Simulation summary

Task: estimate the PBE+U result for magnesioferrite (magnesium ferrite).
Answer: volume of the unit cell (Z = 8) 622.2 Å³

Q: What does vdW-DF-C09 give for orthorhombic strontium zirconium oxide (Pnma)?
A: The unit cell volume is 276.0 Å³ and the number of formula units Z is 4.

Q: What does rVV10 give for AlBP2 (P3m1)?
A: The conventional cell volume (Z = 2) is 123.6 Å³ and the volume per atom is 15.44 Å³.

Q: What does r2SCAN+D4 give for Zr2AsTe2 (R-3m)?
A: The unit cell volume (hexagonal axes, Z = 3) is 397.5 Å³.

Task: estimate the r2SCAN+rVV10 result for WSnSr2O6 (P-1).
Answer: unit cell volume 588.8 Å³ and number of formula units Z 4

Q: What does r2SCAN+rVV10 give for K2CdO2 (Pbcn)?
A: The conventional cell volume is 374.0 Å³, the number of formula units Z is 4 and the volume per atom is 18.70 Å³.

Q: What does HISS give for Fe4ZrSi2 (P4_2/mnm) (remark: doubtful)?
A: The unit cell volume (14 atoms) is 196.3 Å³.

Task: estimate the PET-MAD-S 1.6 (machine-learned potential) result for AuNb6Zr (Amm2).
Answer: conventional cell volume (Z = 2) 296.6 Å³ and volume per atom 18.54 Å³

Q: What does optB86b-vdW give for LiAuO2H2 (Pccm)?
A: The volume of the unit cell is 133.1 Å³, the number of atoms in the cell is 12 and the volume per atom is 11.09 Å³.

Q: What does DFT-PBEsol give for TcReTi (Cmcm)?
A: The cell volume V (Z = 4) is 174.4 Å³.

Task: estimate the MACE-MPA-0 (machine-learned potential) result for Pd4Fe3 (R3).
Answer: cell volume V (hexagonal axes) 300.9 Å³ and number of atoms in the cell 21

Task: estimate the DFT-HSE06 result for Co3GdB2 (P6/mmm).
Answer: volume of the unit cell 64.72 Å³, number of formula units Z 1 and volume per atom 10.79 Å³

Q: What does DFT-r2SCAN give for Rb2ZrP2O8 (P-3)?
A: The unit cell volume (Z = 1) is 224.9 Å³.

Task: estimate the HSE03 result for V2Rb2BrCl5 (Amm2) (remark: not the ground state; doubtful: it relaxed to a cell whose proportions differ from the given one's by over 8%).
Answer: unit cell volume 567.1 Å³ and number of formula units Z 2

Task: estimate the DFT-HSE06 result for NiCaSi2 (R-3m).
Answer: unit cell volume (hexagonal axes) 209.5 Å³, number of formula units Z 3 and volume per atom 17.46 Å³

Task: estimate the DFT-PBEsol result for ZrLi2Na2O4 (C2/m).
Answer: unit cell volume (18 atoms) 216.8 Å³